Simulation summary

ScMnCu4Al2 in P4/mmm by r2SCAN => formation energy from the elements -0.30 eV/atom
Cu₉Mg₂GaSn₄Te₁₆ in P2 by r2SCAN+rVV10 => formation energy from the elements -0.26 eV/atom
Ca2CoNi3Ge4 in P-4m2 by r2SCAN => formation energy from the elements -0.49 eV/atom
InNbF₆ in Fm3̄m by r2SCAN => formation energy from the elements -3.00 eV/atom
Be₄Zn₄S₇Se in P3m1 by r2SCAN => formation energy from the elements -1.03 eV/atom
Ta₂V₄Si₃C₃ in C2/c by r2SCAN => formation energy from the elements -0.58 eV/atom
YAm₃N₄ in Cmmm by r2SCAN => formation energy from the elements -1.45 eV/atom
MgY2N in P63/mmc by LDA (remark: doubtful: it includes the strain energy of another functional's geometry) => formation energy from the elements -1.00 eV/atom
Ba8NSe3S3 in R-3m by r2SCAN+rVV10 => formation energy from the elements -2.02 eV/atom
Ba2AlH7 in C2/c by r2SCAN => formation energy from the elements -0.53 eV/atom
ScZn₃ in P6₃/mmc by r2SCAN+rVV10 => formation energy from the elements -0.33 eV/atom
VF₂ in Pbcn by HSE06 => formation energy from the elements -3.22 eV/atom
SmIrSb in Pnma by r2SCAN => formation energy from the elements -1.01 eV/atom
MnFeF5 in C2/c by r2SCAN+U => formation energy from the elements -2.76 eV/atom
MgSc₃Ru₂ in P4/mmm by vdW-DF2 => formation energy from the elements -0.54 eV/atom
WAlO₄ in Imm2 by N12 (remark: doubtful: it includes the strain energy of another functional's geometry) => formation energy from the elements -2.34 eV/atom